| Formula | Space group | Theory | Result |
|---|---|---|---|
| monoclinic Rh3Sc2Zn2 | C2/m, No. 12 | r2SCAN | wavelength of the dip in R(λ) 390 nm; R at the reflectance dip 39 % |
| tetragonal BrS2Tl5 | I4/mcm, No. 140 | r2SCAN+rVV10 | energy above the convex hull 13 meV per atom; atomisation energy per atom 2.97 eV per atom; mass density 8.45 g cm⁻³; SOC-corrected formation energy -0.465 eV per atom |